Calculated properties

Formula	Symmetry	Case	Theory	Result
Cu3Au4Zn	No. 139	-	DFT-r2SCAN	calculated band gap with spin-orbit coupling 0.00 eV
Ba3LuSb3	No. 15	-	r2SCAN+rVV10	electrons per atom (filled shells, Ba 5p) 6.0; band centre from the valence band top (filled shells, Ba 5p) -13.86 eV; electrons per atom (filled shells, Lu 5d) 2.0; electrons per atom (filled shells, Lu 4f) 14; band centre from the valence band top (filled shells, Lu 4f) -5.48 eV; electrons per atom (filled shells, Sb 5s) 1.7
In2Ag3Au3Sb2	No. 25	(1+1) SL	DFT-PBEsol	volume 20.4 Å³ per atom
Y2BiAs	No. 194	-	r2SCAN+rVV10	plasma frequency 2.26 eV; rms Fermi velocity 5.71 ×10⁵ m/s; resistivity times mean free path 57.0 ×10⁻¹⁶ Ω m²; lowest plasma frequency 1.62 eV; highest plasma frequency 2.51 eV; resistivity times mean free path along best axis 47.5 ×10⁻¹⁶ Ω m²